tetragonal HfGa₂Al in I4̄m2, no. 119
functional: DFT (r2SCAN)
bulk modulus: 116 GPa

perovskite KMgF₃ in Pm3̄m, no. 221
functional: SCAN
bulk modulus: 83 GPa
experimental value: bulk modulus = 75.1 GPa (adiabatic)